Mn6IrCo in P4/mmm by PBEsol → unit cell volume (8 atoms) 86.36 Å³